1. Cd4ZnSe2Te3 (space group C2), Sb substituting for Te (site 3 of 3), 1 in 9: r2SCAN (remark: doubtful: the moment doesn't fit the electron count, so bands are partly filled on this k-mesh) net magnetic moment of the simulation cell (spin only) 0.751 μB, largest atomic spin magnetic moment 0.171 μB
2. InBiO$_{4}$ (space group P2/c, monoclinic), substitutional Zn on the In site, 1/4 substitution: rev-vdW-DF2 net magnetic moment of the simulation cell (spin only) 1.074 μB, largest atomic spin magnetic moment 0.366 μB
3. Zn2CrAl3O8 (space group R-3m), neutral Zn-on-Al antisite, 28-atom cell: SCAN+rVV10 net magnetic moment of the simulation cell (spin only) 5 μB, largest atomic spin magnetic moment 2.562 μB
4. YCu$_{2}$O$_{4}$ (space group C2/c, monoclinic), substitutional Ag on the Cu site, 1/8 substitution: HSE12s (remark: doubtful: the cell isn't fully relaxed) net magnetic moment of the simulation cell (spin only) 4 μB, largest atomic spin magnetic moment 0.787 μB
5. mercuric cyanamide (HgCN$_{2}$) (space group P2$_{1}$/c, monoclinic), substitutional As on the C site, 1/8 substitution: optB88-vdW net magnetic moment of the simulation cell (spin only) 1 μB, largest atomic spin magnetic moment 0.258 μB
6. orthorhombic perovskite strontium tin oxide (space group Pnma, orthorhombic), substitutional In on the Sn site, In doping level: 25%: optB88-vdW (remark: doubtful: the moment doesn't fit the electron count, so bands are partly filled on this k-mesh) net magnetic moment of the simulation cell (spin only) 0.789 μB, largest atomic spin magnetic moment 0.080 μB
7. AcCd$_{2}$BiO$_{6}$ (space group R3, rhombohedral), substitutional Ga on the Cd site (site 2 of 2), 1/6 substitution: r2SCAN (remark: doubtful: the moment doesn't fit the electron count, so bands are partly filled on this k-mesh) net magnetic moment of the simulation cell (spin only) 0.875 μB, largest atomic spin magnetic moment 0.180 μB
8. BaCdOSe (space group P63mc), In substituting for Cd, 1 in 8: PBEsol (remark: doubtful: the moment doesn't fit the electron count, so bands are partly filled on this k-mesh) net magnetic moment of the simulation cell (spin only) 0.555 μB, largest atomic spin magnetic moment 0.049 μB
9. MnGaGe (space group P4/nmm), In substituting for Ge, 1 in 8: PBEsol (remark: doubtful) net magnetic moment of the simulation cell (spin only) 14.64 μB
10. wolframite-type zinc tungsten oxide, substitutional As on the Zn site, 1/4 substitution: r2SCAN net magnetic moment of the simulation cell (spin only) 1 μB, largest atomic spin magnetic moment 0.227 μB
11. scheelite-type yttrium vanadate (space group I4$_{1}$/a, tetragonal), substitutional In on the vanadium site, 1/4 substitution: LDA+U net magnetic moment of the simulation cell (spin only) 2 μB, largest atomic spin magnetic moment 0.540 μB
12. In$_{3}$PSb$_{2}$ (space group P3m1, trigonal), substitutional Sn on the P site (site 2 of 2), 1/6 substitution: HSE12s (remark: doubtful: a missing or small moment may come from starting with too little spin, or none) net magnetic moment of the simulation cell (spin only) 0.000 μB, largest atomic spin magnetic moment 0.000 μB
13. InSn$_{2}$Br$_{5}$ (space group Fmmm, orthorhombic), substitutional Pb on the In site, 1/4 substitution: PBEsol (remark: doubtful: the moment doesn't fit the electron count, so bands are partly filled on this k-mesh) net magnetic moment of the simulation cell (spin only) 0.505 μB, largest atomic spin magnetic moment 0.045 μB
14. RuScSr₂O₆ (space group R3̄), neutral antisite Ru on the Sr sublattice, 30-atom host supercell: r2SCAN (remark: not the ground state; doubtful) net magnetic moment of the simulation cell (spin only) 7 μB
15. Li2HfTeO6 (space group R3), neutral Hf vacancy, 70-atom cell: LDA net magnetic moment of the simulation cell (spin only) 4.001 μB, largest atomic spin magnetic moment 0.532 μB
16. Ag$_{2}$GaBO$_{4}$ (space group I$\bar{4}$, tetragonal), substitutional Ni on the Ag site (site 2 of 2), Ni doping level: 12.5%: r2SCAN net magnetic moment of the simulation cell (spin only) 1.031 μB, largest atomic spin magnetic moment 1.086 μB
17. Hf$_{2}$TiGeO$_{8}$ (space group P2, monoclinic), neutral Ti self-interstitial, periodic cell with 36 atoms: vdW-DF-C09 net magnetic moment of the simulation cell (spin only) 2 μB, largest atomic spin magnetic moment 0.854 μB
18. SiGe5N8 (space group Pm), neutral Ge vacancy (site 3 of 5), 28-atom cell: TASK net magnetic moment of the simulation cell (spin only) 3.999 μB, largest atomic spin magnetic moment 0.699 μB
19. Hf$_{3}$Si$_{3}$N$_{8}$ (space group C2, monoclinic), substitutional Ga on the Si site (site 2 of 2), 1/6 substitution: PBEsol net magnetic moment of the simulation cell (spin only) 0.999 μB, largest atomic spin magnetic moment 0.143 μB
20. BaAgInP$_{2}$ (space group C2/m, monoclinic), neutral In vacancy, periodic cell with 30 atoms: r2SCAN net magnetic moment of the simulation cell (spin only) 0.945 μB, largest atomic spin magnetic moment 0.246 μB
21. spinel dimagnesium silicate, substitutional Mo on the Si site, 1/8 substitution: r2SCAN net magnetic moment of the simulation cell (spin only) 2 μB
22. In4Ga3P3As4 (space group Cm), Ti substituting for In (next to 3 As and 1 P), 1 in 12: PBEsol (remark: doubtful: the moment doesn't fit the electron count, so bands are partly filled on this k-mesh) net magnetic moment of the simulation cell (spin only) 0.778 μB, largest atomic spin magnetic moment 0.537 μB
23. LiInSi2O6 (space group C2/c), Zn substituting for In, 1 in 4: r²SCAN+rVV10 net magnetic moment of the simulation cell (spin only) 1 μB, largest atomic spin magnetic moment 0.234 μB
24. CaCoF$_{5}$ (space group C2/c, monoclinic), neutral F vacancy (site 3 of 3), periodic cell with 28 atoms: SOGGA (remark: not the ground state) net magnetic moment of the simulation cell (spin only) 15 μB, largest atomic spin magnetic moment 3.071 μB
25. YBiO$_{3}$ (space group C2/c, monoclinic), substitutional Sn on the Bi site, 1/8 substitution: SOGGA net magnetic moment of the simulation cell (spin only) 0.999 μB, largest atomic spin magnetic moment 0.290 μB
26. copper(I) dicyanamide (CuC$_{2}$N$_{3}$) (space group Cmcm, orthorhombic), substitutional Pt on the Cu site, 1/6 substitution: LDA (remark: doubtful) net magnetic moment of the simulation cell (spin only) 0.364 μB, largest atomic spin magnetic moment 0.114 μB
27. Mn$_{2}$Cr$_{3}$AlS$_{8}$ (space group R$\bar{3}$m, rhombohedral), neutral Mn vacancy, periodic cell with 28 atoms: r²SCAN+rVV10 (remark: doubtful: the moment doesn't fit the electron count, so bands are partly filled on this k-mesh) net magnetic moment of the simulation cell (spin only) 2.778 μB, largest atomic spin magnetic moment 4.201 μB